DFT results

* Heusler YCu2In: r2SCAN meta-GGA volumetric mass density 7.656 g/cm3, nearest-neighbor distance averaged over all atoms 2.856 Å, lattice parameter a 6.596 Å, mean distance between the yttrium site and the 8 closest atoms 2.856 Å [observed: a = 6.601 Å (MnCu2Al type)]
* Zn3WO6 (space group Pna2_1, no. 33): r2SCAN meta-GGA volumetric mass density 7.13 g/cm3, formation energy with respect to competing phases 40 meV/atom, E_coh 4.84 eV/atom
* Bi2SiSe5 (space group Cmc2_1, no. 36): r2SCAN+rVV10 volumetric mass density 5.82 g/cm3, formation energy with respect to competing phases 168 meV/atom, E_coh 3.22 eV/atom
* Ta3O2 (space group P4/mmm, no. 123): r2SCAN meta-GGA volumetric mass density 13.22 g/cm3, formation energy with respect to competing phases 269 meV/atom, E_coh 7.35 eV/atom, total density of states (TDOS) at E_F 0.52 per eV per atom
* NiPd3Si4 (space group P2_1/m, no. 11): r2SCAN meta-GGA volumetric mass density 7.22 g/cm3, formation energy with respect to competing phases 37 meV/atom, E_coh 4.93 eV/atom, total density of states (TDOS) at E_F 0.26 per eV per atom
* LiY2CuSe4 (space group P2_1/c, no. 14): r2SCAN meta-GGA volumetric mass density 4.86 g/cm3, formation energy with respect to competing phases 34 meV/atom, E_coh 4.64 eV/atom
* CsTaN2O8 (space group C2/m): r2SCAN meta-GGA volumetric mass density 4.608 g/cm3, nearest-neighbor distance averaged over all atoms 1.555 Å, lattice parameter a 7.895 Å, lattice constant b 5.030 Å, cell length c 8.587 Å, ∠(a, c) of the conventional cell 96.72 degrees
* LuInOSe2 (space group P4/nmm): GGA-PBEsol volumetric mass density 7.594 g/cm3, nearest-neighbor distance averaged over all atoms 2.452 Å, lattice parameter a 3.880 Å, cell length c 13.47 Å, mean distance between the lutetium site and the 4 closest atoms 2.215 Å
* ordered MgSe0.4Te0.6 (space group I-4m2, no. 119): r2SCAN meta-GGA volumetric mass density 3.596 g/cm3, nearest-neighbor distance averaged over all atoms 2.693 Å, lattice parameter a 4.444 Å, cell length c 30.98 Å, mean distance between the magnesium site and the 4 closest atoms 2.711 Å
* CsB2AsO6 (space group Pna21): r2SCAN meta-GGA volumetric mass density 3.80 g/cm3, E_coh 5.39 eV/atom
* silicon aluminum oxynitride glass (Al/(Si+Al) = 0.3, N/(N+O) = 0.32): r2SCAN+rVV10 (remark: a learned potential made the glass) specific mass 2.78 g/cm3
* Sr2NiPtO6 (space group Cm): r2SCAN+U volumetric mass density 7.13 g/cm3
* La3Ir (space group Cmcm): r2SCAN meta-GGA volumetric mass density 7.91 g/cm3
* V2CrRh9 (space group P4/mmm, no. 123): r2SCAN meta-GGA volumetric mass density 11.09 g/cm3, nearest-neighbor distance averaged over all atoms 2.651 Å, lattice parameter a 3.778 Å, cell length c 11.33 Å, mean distance between the rhodium site and the 12 closest atoms 2.671 Å
* La2ThSi3O11 (space group Pn-3, no. 201): r2SCAN meta-GGA volumetric mass density 7.00 g/cm3, formation energy with respect to competing phases 208 meV/atom, E_coh 6.80 eV/atom
* Y2MgCo5Ni4 (space group Cm, no. 8): r2SCAN meta-GGA volumetric mass density 7.30 g/cm3, formation energy with respect to competing phases 51 meV/atom, E_coh 4.51 eV/atom, total density of states (TDOS) at E_F 0.83 per eV per atom
* Y5ScSe3S3 (space group Cm): r2SCAN meta-GGA volumetric mass density 5.138 g/cm3, nearest-neighbor distance averaged over all atoms 2.734 Å, lattice parameter a 6.707 Å, lattice constant b 11.62 Å, cell length c 7.181 Å, ∠(a, c) of the conventional cell 108.2 degrees
* MnCo5Ge3 (space group P63/mcm): r2SCAN meta-GGA volumetric mass density 8.84 g/cm3, formation energy with respect to competing phases 149 meV/atom, E_coh 4.30 eV/atom, total density of states (TDOS) at E_F 0.39 per eV per atom
* AgAu4Sn (space group F-43m, no. 216): GGA-PBEsol volumetric mass density 14.66 g/cm3, nearest-neighbor distance averaged over all atoms 2.881 Å, lattice parameter a 7.717 Å, mean distance between the gold site and the 6 closest atoms 2.729 Å
* AgInZrTe4 (space group P4/nmm, no. 129): r2SCAN+rVV10 volumetric mass density 6.65 g/cm3, formation energy with respect to competing phases 216 meV/atom, E_coh 3.54 eV/atom, total density of states (TDOS) at E_F 0.37 per eV per atom
* Zr2Si (space group I4/mcm, no. 140): GGA-PBEsol volumetric mass density 6.18 g/cm3, formation energy with respect to competing phases -39 meV/atom, total density of states (TDOS) at E_F 0.51 per eV per atom [observed: density 5.96 g/cm³ (C16 tetragonal)]
* amorphous Ge30Te28Se42 (at.%): r2SCAN+rVV10 (remark: a learned potential made the glass) specific mass 4.71 g/cm3
* Ti2CrSn4 (space group Pbcm, no. 57): r2SCAN meta-GGA volumetric mass density 7.00 g/cm3, formation energy with respect to competing phases 58 meV/atom, E_coh 3.86 eV/atom, total density of states (TDOS) at E_F 0.33 per eV per atom
* Sr2Pt4Ge3As (space group P-4m2, no. 115): r2SCAN meta-GGA volumetric mass density 10.5 g/cm3